Calculated properties

Within HSE12, AgPt (P4/nmm) is found to have a calculated band gap of 0.00 eV.
BiRuO<sub>4</sub> (C2/c) was studied in r2SCAN+rVV10, where its calculated band gap equals 0.25 eV.
calcium copper arsenate hydroxide (CaCu(AsO<sub>4</sub>)(OH)) (P2<sub>1</sub>2<sub>1</sub>2<sub>1</sub>) was studied in HSE06, where its calculated band gap equals 4.00 eV.
Within HSE06, La<sub>2</sub>Ni<sub>5</sub>Si<sub>4</sub> (Fmmm) is found to have a calculated band gap of 0.00 eV.
Pb<sub>2</sub>S (Pmmn) was studied in r2SCAN+rVV10, where its calculated band gap equals 0.00 eV.
Within HSE06, CaNi<sub>4</sub>GeP<sub>2</sub> (P4/mmm) is found to have a calculated band gap of 0.00 eV.
C<sub>8</sub>H<sub>16</sub>Br<sub>4</sub>S<sub>2</sub>Te (P2<sub>1</sub>/c) was studied in HSE06, where its calculated band gap equals 2.62 eV.
Within HSE06, Rb<sub>3</sub>CaF<sub>6</sub> (P-1) is found to have a calculated band gap of 2.49 eV.
Within DD-RSH-CAM with spin-orbit coupling, ZnAlON (Pmn21) is found to have a calculated band gap of 4.69 eV.
Ba<sub>4</sub>Zn (I4/mmm) was studied in AM05, where its calculated band gap equals 0.00 eV.
Within HSE06, NbRu<sub>2</sub>Al<sub>3</sub> (P4/mmm) is found to have a calculated band gap of 0.00 eV.
Within HSE06, SrAu2AgZn2 (C2/m) is found to have a calculated band gap of 0.00 eV.